- C10H7ClN2O2 in P21: r2SCAN+rVV10 b-axis hole mass mh,b 3.0 m0, hole mass 2° off the c-axis 23 m0
- Ga5Co2Sc4 in #10: r2SCAN meta-GGA ρλ along the worst axis 29.4 ×10⁻¹⁶ Ω m², current spin polarisation P 18 %
- a-SiB:H (13 at.% Si, 78 at.% B and 9 at.% H, 1.985 g/cc): r2SCAN+rVV10 (remark: a learned potential made the glass; this method failed its lab check; its conductivities tend to be low) Allen–Feldman κ at 100 K 0.340 W/m-K, Allen–Feldman κ at 150 K 0.524 W/m-K, Allen–Feldman κ at 200 K 0.662 W/m-K, Allen–Feldman κ at 250 K 0.764 W/m-K, Allen–Feldman κ at 400 K 0.934 W/m-K, Allen–Feldman κ at 500 K 0.989 W/m-K
- SnPb3O6 in #148: PBEsol0 wavenumber of the lowest-lying optical phonon at the Brillouin zone centre (negative if imaginary) 67.34 cm⁻¹
- Ni7Ag in Fm-3m: EAM (force field) compression modulus 144 GPa
- Ca2YW2O12As in #88, (116) facet, terminated by O over O, O and O, from the bulk band edges: r2SCAN meta-GGA surface electron affinity χ 3.5 eV
- GaZnON in #156: HSE06 hybrid DFT calculated minimum direct band gap 2.65 eV, calculated band gap including spin-orbit coupling 2.64 eV
- Bi2Sr2O2Se3 in #12, positive charge carriers (holes): HSE06 with spin–orbit coupling absolute Seebeck coefficient S(T = 900 K) at doping level N = 1e+18 cm⁻³ 618 μV/K, absolute Seebeck coefficient S(T = 900 K) at doping level N = 1e+19 cm⁻³ 424 μV/K, absolute Seebeck coefficient S(T = 900 K) at doping level N = 1e+20 cm⁻³ 239 μV/K, absolute Seebeck coefficient S(T = 900 K) at doping level N = 1e+21 cm⁻³ 87 μV/K
- Au5Ni in #12: r2SCAN meta-GGA (remark: metallic, and in good metals electrons carry most of the heat) B/G 6.61, P-wave velocity VP 3.24 km/s, S-wave velocity VS 1.15 km/s, average acoustic velocity 1.31 km/s, TD 153 K, minimum lattice thermal conductivity κ_min 0.48 W/m-K
- Ca4Ge5Si2 in #10: r2SCAN meta-GGA zz component of the Si electric-field-gradient tensor in its principal axis system -1.31 ×10²¹ V/m², quadrupole asymmetry parameter for silicon 0.85
- NiK2Sr2O2Te2 in #139: PBEsol+U (remark: not the ground state) maximum site-projected spin moment 1.755 μ_B
- PdCo2Fe in #156: DFT (PBEsol) density of states N(E) averaged over approximately EF ± 0.2 eV 0.980 states/eV per atom, average Fermi velocity 2.927 10⁵ m/s, near-EF spin polarization -66.14 %, maximum site-projected spin moment 2.657 μ_B, MAE per atom (> 0 for easy axis) 0.060 meV per atom, magnetocrystalline anisotropy constant K (K > 0 for an easy axis) 0.811 MJ/m³